| Crystal | Symmetry | Case | Theory | Remark | Result |
|---|---|---|---|---|---|
| chi-WCo3 | - | -3% (0001) biaxial strain | PET-OMat-S (machine-learned potential) | - | wavenumber of the lowest-lying optical phonon at the Brillouin zone centre (negative if imaginary) 108.1 cm⁻¹ |
| La4Os6O19 | I23 | - | r2SCAN meta-GGA | - | reflection dip wavelength λ_dip 650 nm; reflectance at the local minimum of the reflection spectrum 16 % |
| Sr2PuO5 | C2/c | - | r2SCAN shifted to the HSE06 gap | - | refractive index (589 nm, 7° from c) 2.00; refractive index n along [010] at λ = 589 nm 2.05; refractive index n for 589 nm light polarised nearly normal to the b–c plane 2.08 |
| MnNi2P | Pnma | - | r2SCAN meta-GGA | - | formation energy per atom -0.5 eV/atom |
| TiV2Au | P42/mmc | - | r2SCAN meta-GGA | - | main component Vzz of the EFG tensor at Ti 3.33 ×10²¹ V/m²; ηQ(Ti) 0.02; Ti quadrupolar coupling constant CQ (absolute value) 19.9 MHz; highest nuclear quadrupole resonance frequency of titanium 4.27 MHz; main component Vzz of the EFG tensor at V -0.99 ×10²¹ V/m² |
| 1L-Bi2Se3/Mo(111) interface | - | - | r2SCAN+rVV10 | the sheet didn't stay whole | rigid work of separation 4.55 J/m²; vertical distance between the monolayer and the surface 1.49 angstrom; WF of the contact 4.02 eV; vacuum-level shift ΔE_vac upon sheet adsorption 1.04 eV |
| cubic CaZrO3 | - | - | HSE06 hybrid DFT | - | calculated band gap 4.9 eV |
| CdSnGeAsP | P1 | - | HSEsol | - | total magnetic moment per atom 0.0 Bohr magnetons per atom |
| SnGe4Si | P1 | As substituting for Sn (next to 2 Ge and 2 Si), 1 in 4 | r2SCAN+rVV10+SOC | doubtful: it includes the strain energy of another functional's geometry | substitution energy E_sub 0.4 eV |
| β-ZrNBr | - | Zr vacancy, at the defect's most favorable μ limit | r2SCAN+rVV10 with HSE06 band edges | - | formation energy E_f of the defect with charge +3 for a Fermi level at the top of the valence band 4.64 eV; formation energy E_f of the defect with charge +2 for a Fermi level at the top of the valence band 4.59 eV; formation energy E_f of the defect with charge +1 for a Fermi level at the top of the valence band 5.92 eV; formation energy E_f of the defect with charge 0 for a Fermi level at the top of the valence band 7.03 eV; formation energy E_f of the defect with charge -1 for a Fermi level at the top of the valence band 8.21 eV; formation energy E_f of the defect with charge -3 for a Fermi level at the top of the valence band 10.49 eV |
| amorphous Si3N4 | - | Na on Si's site, mean over sites | HSE06 hybrid DFT | this method missed its lab check in oxides; a learned potential made the glass | ε_vert(-2→-3) − E_VBM 3.83 eV; vertical defect level below Ec, charge state -2 to -3 0.42 eV; ε_vert(-3→-2) − E_VBM 1.43 eV; vertical defect level below Ec, charge state -3 to -2 2.81 eV |
| BaSrAuSi3 | Fmmm | - | r2SCAN meta-GGA | - | abs. cross section per particle volume (small sphere in water, 400–700 nm) 11 μm²/μm³; abs. cross section per particle volume (small sphere in water, 700–1350 nm) 5.6 μm²/μm³ |
| (102)-oriented ZnInGaGeAs4 surface | I-4 | - | r2SCAN meta-GGA | may be polar | specific surface energy 0.8 J/m² |
| BaTiO3(100) [Amm2] on top of CuAlO2(10-10) [P63/mmc] | - | - | r2SCAN+rVV10 | - | work of separation (WoS) 1.00 J/m²; shortest interatomic distance across the interface 1.93 angstrom |
| RbK2SnSb3 | Cm | - | r2SCAN+rVV10 | - | opaque-surface solar absorptance α_sol 68 %; visible light transmission (VLT) through a 10 nm film 42 %; hyperbolic bandwidth 0.00 eV; average interband ε₂ between 800 and 2500 nm 1.5 |
| InAlTeSe | R3m | - | G₀W₀@r2SCAN (with r2SCAN's spin-orbit coupling added) | - | calculated spin-orbit-corrected G0W0 minimum direct gap 1.04 eV; calculated minimum direct gap minus fundamental gap from G0W0 with spin-orbit coupling 0.00 eV |
| Y4ZrIn5 | P4/mmm | - | r2SCAN meta-GGA | - | Y 4d electron count per atom (filled states) 2.1; occupied Y 4d band center relative to the Fermi level -1.86 eV; Zr 4d electron count per atom (filled states) 3.1; occupied Zr 4d band center relative to the Fermi level -1.52 eV; In 5s electron count per atom (filled states) 1.1; occupied In 5s band center relative to the Fermi level -5.85 eV |
| TiMnCoGa | Pmmm | - | r2SCAN meta-GGA | - | 3d-projected local density of states at the Fermi level per eV per titanium atom 0.30; 3d-projected local density of states at the Fermi level per eV per manganese atom 0.42; 3d-projected local density of states at the Fermi level per eV per cobalt atom 0.17; 4s-projected local density of states at the Fermi level per eV per gallium atom 0.005; 4p-projected local density of states at the Fermi level per eV per gallium atom 0.070 |
| Ba3PbO4 | C2/m | - | r2SCAN meta-GGA | - | C46 1.3 GPa |
| SnO(001) [P4/nmm]/MgO2H2(0001) [P-3m1] stack | - | - | r2SCAN+rVV10 with HSE06 band edges | - | valence-band offset (film minus the substrate) 1.24 eV; conduction-band offset (film minus the substrate) -5.07 eV |
| (110)-oriented MnV2O4 surface | I41/a | top layer a half-occupied layer of Mn, then 2 O | r2SCAN+U | - | sphere-integrated magnetic moment of the topmost manganese atoms 3.95 μ_B; sphere-integrated magnetic moment of the topmost vanadium atoms 1.46 μ_B |
| Tl2HfSi2O7 | P21/m | - | r2SCAN meta-GGA | - | ⟨q_Bader⟩(Tl) 0.79 e; ⟨q_Bader⟩(Hf) 2.82 e; ⟨q_Bader⟩(Si) 3.32 e; ⟨q_Bader⟩(O) -1.58 e |
| Ia-3 Sc2O3(100) on P63mc CdS(11-20) | - | - | r2SCAN+rVV10 | - | work of separation (WoS) 1.02 J/m²; shortest interatomic distance across the interface 2.10 angstrom; interfacial dipole energy -1.26 eV |
| SrCa3Te2S2 | Cmmm | (001) in-plane biaxial strain of +1.5%, no out-of-plane cell relaxation | r2SCAN meta-GGA | - | average nearest-neighbor distance 3.076 angstrom; shortest Sr–neighbor distance in the first coordination shell 3.134 angstrom; d_max from Sr to its first coordination shell 3.218 angstrom |